DFT results

formula & space group & case & theory & remark & result \\
\hline
Er$_3$CSe$_2$ & Immm, #71 & - & DFT (PBEsol) & - & electron-phonon resistivity at 300 K 47.8 μΩ·cm \\
LaAuSb$_2$ & P4/nmm, #129 & - & r2SCAN+rVV10 & - & total DOS at the Fermi energy calculated with SOC 0.25 per eV per atom \\
Sr$_4$Hf$_3$O$_{10}$ & I4/mmm, #139 & CB electrons & HSE06 + spin-orbit coupling & - & maximum S²σ/τ at 600 K for abs(S) ≥ 100 μV/K 12 ×10¹⁰ W/(m K² s); maximum S²σ/τ at 900 K for abs(S) ≥ 100 μV/K 29 ×10¹⁰ W/(m K² s) \\
CaAgMgF$_6$ & P4$_2$nm, #102 & - & r2SCAN meta-GGA & - & avg. spin mag. moment per Ag (own + induced) 1 μB \\
Ba$_3$Y$_4$O$_9$ & R32, #155 & CB electrons & r2SCAN + spin-orbit coupling & - & Seebeck coefficient at 600 K and a carrier concentration of 1e+18 cm⁻³ -704 μV K⁻¹; Seebeck coefficient at 600 K and a carrier concentration of 1e+19 cm⁻³ -506 μV K⁻¹; Seebeck coefficient at 600 K and a carrier concentration of 1e+20 cm⁻³ -314 μV K⁻¹; Seebeck coefficient at 600 K and a carrier concentration of 1e+21 cm⁻³ -142 μV K⁻¹ \\
Sc$_3$C$_2$Sb & P6$_3$/mmc, #194 & - & r2SCAN meta-GGA & - & total m$_s$ (with SOC) 0.10 μB per formula unit \\
amorphous Hf37La31Al25Ta7 oxide & - & - & r2SCAN+rVV10 & a learned potential made the glass & harmonic c$_V$ at 500 K 0.391 J g⁻¹ K⁻¹; harmonic c$_V$ at 600 K 0.404 J g⁻¹ K⁻¹ \\
Sc$_2$PdCu$_2$ & I4/mmm, #139 & - & r2SCAN meta-GGA & - & r2SCAN electron-phonon resistivity at 300 K in the lowest-resistivity direction, including any SOC correction 11.37 μΩ·cm \\